Computed values

AuCd-type MoPt, under biaxial strain of -2.4% in the (010) plane
functional: PBEsol+DMFT
electronic specific heat coefficient: 4.934 mJ/(mol K²)

C15 HfZn2 [Fd-3m]
functional: DFT-r2SCAN
energy above the hull (EAH): 0.0 meV/atom
cohesive energy: 3.39 eV atom⁻¹
DOS(EF): 0.45 per eV per atom
γ_band: 3.15 mJ/(mol K²)
crystallographic density Dx: 10.62 g/cc
formation enthalpy with spin-orbit coupling: -0.286 eV atom⁻¹
measured: Sommerfeld coefficient = 19.8 mJ/(mol K²) (cubic Laves, MgCu2 type, zero magnetic field, low-temperature heat capacity)